We ran GGA-PBEsol on Ba3Lu4O9 in R32 (+2% biaxial strain in the (0001) plane, other dimensions held) and found that its mean biaxial stress (tension positive) is 5.353 GPa.